Calculated properties

r2SCAN run on HfMn2Pd9 (P4/mmm) (remark: metallic, and in good metals electrons carry most of the heat) finished: bulk-to-shear modulus ratio = 2.51, longitudinal wave speed cL = 4.77 km s⁻¹, transverse elastic wave velocity vt = 2.43 km s⁻¹, average speed of sound = 2.72 km s⁻¹, θD = 328 K, minimal lattice thermal conductivity (k_min) = 0.87 W m-1 K-1
r2SCAN+U run on tetragonal F4MgNi (I41md) finished: bulk-to-shear modulus ratio = 2.34, longitudinal wave speed cL = 6.69 km s⁻¹, transverse elastic wave velocity vt = 3.49 km s⁻¹, average speed of sound = 3.91 km s⁻¹, θD = 523 K, minimal lattice thermal conductivity (k_min) = 1.5 W m-1 K-1
r2SCAN run on tetragonal Ir4Nb5Rh (P4/mmm) (remark: metallic, and in good metals electrons carry most of the heat) finished: bulk-to-shear modulus ratio = 2.58, longitudinal wave speed cL = 5.37 km s⁻¹, transverse elastic wave velocity vt = 2.72 km s⁻¹, average speed of sound = 3.04 km s⁻¹, θD = 361 K, minimal lattice thermal conductivity (k_min) = 0.95 W m-1 K-1
r2SCAN run on Ba4PtSi3 (Pmm2) (remark: metallic, and in good metals electrons carry most of the heat) finished: bulk-to-shear modulus ratio = 2.24, longitudinal wave speed cL = 3.12 km s⁻¹, transverse elastic wave velocity vt = 1.65 km s⁻¹, average speed of sound = 1.84 km s⁻¹, θD = 173 K, minimal lattice thermal conductivity (k_min) = 0.36 W m-1 K-1
r2SCAN run on Ag2CdGeS4 (Pna21) finished: bulk-to-shear modulus ratio = 3.76, longitudinal wave speed cL = 4.08 km s⁻¹, transverse elastic wave velocity vt = 1.81 km s⁻¹, average speed of sound = 2.04 km s⁻¹, θD = 214 K, minimal lattice thermal conductivity (k_min) = 0.53 W m-1 K-1
r2SCAN run on Ba2ScO3F (P4/nmm) finished: bulk-to-shear modulus ratio = 2.13, longitudinal wave speed cL = 5.22 km s⁻¹, transverse elastic wave velocity vt = 2.80 km s⁻¹, average speed of sound = 3.13 km s⁻¹, θD = 364 K, minimal lattice thermal conductivity (k_min) = 0.92 W m-1 K-1
r2SCAN run on hexagonal CPdV2 (P63/mmc) (remark: metallic, and in good metals electrons carry most of the heat) finished: bulk-to-shear modulus ratio = 2.25, longitudinal wave speed cL = 6.74 km s⁻¹, transverse elastic wave velocity vt = 3.56 km s⁻¹, average speed of sound = 3.98 km s⁻¹, θD = 522 K, minimal lattice thermal conductivity (k_min) = 1.5 W m-1 K-1
r2SCAN+rVV10 run on tetragonal AgAsIn2S2 (I-4m2) finished: bulk-to-shear modulus ratio = 3.53, longitudinal wave speed cL = 4.04 km s⁻¹, transverse elastic wave velocity vt = 1.83 km s⁻¹, average speed of sound = 2.06 km s⁻¹, θD = 209 K, minimal lattice thermal conductivity (k_min) = 0.49 W m-1 K-1
r2SCAN+rVV10 run on tetragonal indium sulfide (I41md) finished: bulk-to-shear modulus ratio = 1.82, longitudinal wave speed cL = 3.20 km s⁻¹, transverse elastic wave velocity vt = 1.80 km s⁻¹, average speed of sound = 2.01 km s⁻¹, θD = 192 K, minimal lattice thermal conductivity (k_min) = 0.39 W m-1 K-1
r2SCAN run on monoclinic Fe4NiPt3 (C2/m) (remark: metallic, and in good metals electrons carry most of the heat) finished: bulk-to-shear modulus ratio = 2.56, longitudinal wave speed cL = 4.86 km s⁻¹, transverse elastic wave velocity vt = 2.46 km s⁻¹, average speed of sound = 2.76 km s⁻¹, θD = 347 K, minimal lattice thermal conductivity (k_min) = 0.97 W m-1 K-1
r2SCAN run on monoclinic BaO3Sn2 (C2/c) finished: bulk-to-shear modulus ratio = 2.38, longitudinal wave speed cL = 3.48 km s⁻¹, transverse elastic wave velocity vt = 1.81 km s⁻¹, average speed of sound = 2.02 km s⁻¹, θD = 218 K, minimal lattice thermal conductivity (k_min) = 0.52 W m-1 K-1
r2SCAN run on Hf2Fe3Ge (R-3m) (remark: metallic, and in good metals electrons carry most of the heat) finished: bulk-to-shear modulus ratio = 1.56, longitudinal wave speed cL = 5.08 km s⁻¹, transverse elastic wave velocity vt = 2.99 km s⁻¹, average speed of sound = 3.31 km s⁻¹, θD = 404 K, minimal lattice thermal conductivity (k_min) = 1.0 W m-1 K-1